At the r2SCAN meta-GGA level, Ti2NiAs (P21/m) shows a partial DOS of Ti 3d states at EF per eV and Ti atom of 1.00, a partial DOS of Ni 3d states at EF per eV and Ni atom of 0.43, a partial DOS of As 4s states at EF per eV and As atom of 0.007 and a partial DOS of As 4p states at EF per eV and As atom of 0.068.
At the r2SCAN meta-GGA level, La2Ag4Ga3Sn (P-4m2) shows a partial DOS of Sn 5p states at EF per eV and Sn atom of 0.33.
According to r2SCAN meta-GGA, Sr3Pd4P4 (Pmmm) has a partial DOS of Sr 4d states at EF per eV and Sr atom of 0.18, a partial DOS of Pd 4d states at EF per eV and Pd atom of 0.20 and a partial DOS of P 3p states at EF per eV and P atom of 0.32.
According to r2SCAN meta-GGA, Sr2Pt2Ag (Immm) has a partial DOS of Sr 4d states at EF per eV and Sr atom of 0.25, a partial DOS of Pt 5d states at EF per eV and Pt atom of 0.20 and a partial DOS of Ag 4d states at EF per eV and Ag atom of 0.053.